DFT results

When BaUNi2As2 (P-3m1) is calculated with r²SCAN, the energy of formation is -0.88 eV per atom.

We ran r²SCAN on tetragonal intermetallic Zr5VAu2 (P-4m2) and found that its shear modulus is 61.7 GPa, its Young's modulus is 159 GPa, its Poisson ratio is 0.29, its density is 9.35 g/cm³, its hydrostatic bulk modulus is 126 GPa and its universal anisotropy index is 0.26.

When tetragonal La1 Sb1 Te1 (P4/nmm) is calculated with r2SCAN+rVV10, the volume is 31.1 Å³ per atom.

When beta-GaS (P63/mmc) is calculated with LAK, the energy of formation is -0.83 eV per atom. In the lab, it shows a formation enthalpy of -194.1 kJ/mol, or -1.006 eV/atom (298 K).